Electrons in Se2S (P1) was studied in r2SCAN + SOC, where its Seebeck coefficient at 600 K and a carrier concentration of 1e+18 cm⁻³ equals -570 uV/K, its Seebeck coefficient at 600 K and a carrier concentration of 1e+19 cm⁻³ equals -373 uV/K, its Seebeck coefficient at 600 K and a carrier concentration of 1e+20 cm⁻³ equals -185 uV/K and its Seebeck coefficient at 600 K and a carrier concentration of 1e+21 cm⁻³ equals -58 uV/K.

MgMoF5 (P21/c) was studied in DFT-HSE06, where its max abs(m) in Mo atomic spheres equals 1.68 μB.

Within PET-OMat-S (machine-learned potential), Ag2CdSnSe3Te (Ama2) is found to have an incompressibility of 40 GPa.

chalcopyrite CuBSe2 (I-42d) was studied in DFT-r2SCAN, where its modulus of elasticity in shear equals 54 GPa and its elastic modulus equals 137 GPa.

Within DFT-r2SCAN, La2Rh5As2 (P4/mmm) is found to have a real part of the dielectric function at 633 nm of -4.5 and an imaginary relative permittivity (2nk) at 633 nm of 18.

Ta3Nb4Co6 (R-3m) was studied in DFT-r2SCAN, where its closest Co–Co contact distance equals 2.41 Å, its shortest Ta–Co bond length equals 2.50 Å, its closest Nb–Nb contact distance equals 2.56 Å, its shortest Nb–Co bond length equals 2.69 Å and its shortest Ta–Nb bond length equals 2.72 Å.

Within DFT-r2SCAN, Li2In5 (P4/mbm) is found to have a magnetic moment of 0.00 μB per atom.

SnO2 (100) covered by V3Sn (100) was studied in r2SCAN+rVV10 (remark: this method failed a lab check: work of separation), where its work of separation (WoS) equals 3.94 J/m2.